* hexagonal Zn3Ga intermetallic [No. 194]: DFT-r2SCAN total spin moment per formula unit 0.00 μB
* monoclinic cadmium pyrovanadate [No. 12]: DFT-r2SCAN net magnetic moment 0.00 μB per formula unit
* tetragonal Sc2MnGa intermetallic [No. 123]: DFT-r2SCAN (remark: another spin order may be lower) magnetic moment 2.96 μB per formula unit
* NaRh2(P2O7)2 [P-1]: DFT-r2SCAN net magnetic moment per f.u. 1.00 Bohr magnetons
* ZnSbAs [R3m]: r2SCAN+rVV10 magnetic moment 0.00 μB/formula unit
* rhombohedral B4LaMn3O12 [No. 155]: DFT-r2SCAN (remark: another spin order may be lower) total spin moment 12.0 μB/formula unit
* Cu2CoO4 [P-1]: r2SCANh magnetic moment 1.00 μB per formula unit
* rhombohedral potassium gallium oxide KGa3O5 [No. 155]: DFT-r2SCAN total magnetic moment 0.00 μB per formula unit